Simulation summary

1. tetragonal ClF5KRe (I4mm, no. 107): DFT-PBEsol volume of the conventional unit cell 395.1 Å³, number of atoms in the cell 16, volume per atom 24.69 Å³